{"formula": "IrNiSnZr", "sg": "R3m", "case": "+2.4% uniaxial strain along [11-20], other dimensions held", "xc": "vdW-DF-cx", "theoretical band-gap energy [eV]": 0.00}
{"formula": "normal spinel Mg2TiO4", "sg": "Fd-3m", "xc": "hybrid DFT (HSE06)", "theoretical band-gap energy [eV]": 6.30}
{"formula": "C₂₀H₁₆", "sg": "P1̄", "xc": "hybrid DFT (HSE06)", "theoretical band-gap energy [eV]": 3.71}
{"formula": "MgNi₂Sb₂Zr", "sg": "I4̄2d", "xc": "hybrid DFT (HSE06)", "theoretical band-gap energy [eV]": 0.41}